RbTl₂In₃Br₆ (C2/m); r2SCAN+rVV10; In 5s-band center vs. VBM (occupied states) -2.58 eV; per-atom electron population of the occupied In(5p) states 0.8; per-atom electron population of the occupied Br(4p) states 5.4; Br 4p-band center vs. VBM (occupied states) -2.51 eV
CsNaPuCl₆ (P-31c); r2SCAN+U; Cl 3p-band center vs. VBM (occupied states) -1.23 eV
Cd₂GeAs₄ (Pnma); r2SCAN meta-GGA; As 4s-band center vs. VBM (occupied states) -11.00 eV; per-atom electron population of the occupied As(4p) states 3.8; As 4p-band center vs. VBM (occupied states) -3.18 eV
Tl₃YAc₂S₆ (C2/m); r2SCAN+rVV10; Ac 5f-band center vs. VBM (occupied states) -3.14 eV; per-atom electron population of the occupied S(3p) states 4.7; S 3p-band center vs. VBM (occupied states) -2.13 eV